Calculated properties

According to DFT-r2SCAN, BiTl2 (P-62m, no. 189) has a cell volume V of 299.7 Å³ and a number of formula units Z of 3.
According to vdW-DF2, ZnSiP2 (Cm) has a volume of the unit cell of 332.1 Å³ and a number of atoms in the cell of 16.
According to DFT-r2SCAN, RbBa2IrO4 (I4/mmm) has a volume of the unit cell (16 atoms) of 295.5 Å³ and a volume per atom of 18.47 Å³.
At the DFT-r2SCAN level, ZrPtO4 (I41md) shows a unit cell volume of 286.5 Å³ and a number of formula units Z of 4.
At the DFT-PBEsol level, CdNiLa2O6 (R-3, no. 148) shows a conventional cell volume (hexagonal axes, 30 atoms) of 374.2 Å³.
At the DFT-r2SCAN level, GaInN2 (P-4m2, no. 115) shows a unit cell volume (4 atoms) of 53.68 Å³ and a volume per atom of 13.42 Å³.
At the DFT-r2SCAN level, BeIr2Ge2 (P-3m1, no. 164) shows a volume of the conventional unit cell (Z = 1) of 72.60 Å³.
At the r²SCAN-L level, CaLaPdCu (F-43m) shows a unit cell volume (16 atoms) of 374.2 Å³ and a volume per atom of 23.39 Å³.